B3 calcium oxide
functional: rigid-ion Morse (force field)
unit cell volume: 148.6 Å³
number of atoms in the cell: 8
volume per atom: 18.58 Å³

CoPt2Cu2 [R3m]
functional: PET-OMat-S (machine-learned potential)
unit cell volume (hexagonal axes, Z = 3): 201.6 Å³

hexagonal BaPt$_{3}$Cu$_{2}$ [P6/mmm]
functional: r2SCAN
unit cell volume: 108.2 Å³
number of atoms in the cell: 6

calcite-type strontium carbonate
functional: r2SCAN
unit cell volume (hexagonal axes): 432.3 Å³
number of atoms in the cell: 30